Computed values

| compound | symmetry | functional | root mean square Fermi speed [×10⁶ m/s] | coupling weighted logarithmic mean phonon energy [meV] | coupling weighted root mean square phonon energy [meV] | lambda times mean square phonon energy [meV²] | phonon energy below which half of lambda lies [meV] | highest phonon energy [meV] |
|---|---|---|---|---|---|---|---|---|
| B2 RuGa | Pm3̄m, No. 221 | r2SCAN | 0.58 | 15 | 16 | 130 | 15 | 32 |